crystal, space group, case, method, workfunction [eV]
YScAl4(1 0 0) surface, F-43m, "outermost layer Sc, subsurface 2 Al", r²SCAN, 3.25
CoZr2S4, Cm, "(100) surface, ending in Co over Co and 4 S", r²SCAN, 4.28